First-principles data

hP12-tungsten diboride by the Boltzmann equation for a metal (r²SCAN, scaled by Ziman's formula, with PBEsol's spin-orbit correction) => Ziman resistivity ρe-ph at T = 77 K (r²SCAN plus SOC correction, if any) 1.39 μΩ·cm
cubic BiLa3O (Pm-3m, cubic) by the Boltzmann equation for a metal (r²SCAN, scaled by Ziman's formula, with PBEsol's spin-orbit correction) => Ziman resistivity ρe-ph at T = 77 K (r²SCAN plus SOC correction, if any) 13.91 μΩ·cm